Sc4Sb3S (space group Cmmm); r²SCAN (remark: metallic, and in good metals electrons carry most of the heat); bulk over shear modulus: 1.61; longitudinal sound speed: 5.20 km/s; transverse sound speed: 3.03 km/s; mean sound speed: 3.36 km/s; Debye temperature: 349 K; minimum lattice thermal conductivity: 0.76 W/(m K)
TiCsBr3 (space group No. 12); r2SCAN+U+rVV10; bulk over shear modulus: 2.45; longitudinal sound speed: 2.56 km/s; transverse sound speed: 1.32 km/s; mean sound speed: 1.47 km/s; Debye temperature: 138 K; minimum lattice thermal conductivity: 0.29 W/(m K)
ZnCo2Ti2 (space group No. 127); r²SCAN (remark: metallic, and in good metals electrons carry most of the heat); bulk over shear modulus: 2.53; longitudinal sound speed: 5.62 km/s; transverse sound speed: 2.86 km/s; mean sound speed: 3.21 km/s; Debye temperature: 401 K; minimum lattice thermal conductivity: 1.1 W/(m K)
Zn3Pt2RhZrY2 (space group No. 38); r²SCAN (remark: metallic, and in good metals electrons carry most of the heat); bulk over shear modulus: 3.61; longitudinal sound speed: 4.15 km/s; transverse sound speed: 1.86 km/s; mean sound speed: 2.10 km/s; Debye temperature: 236 K; minimum lattice thermal conductivity: 0.62 W/(m K)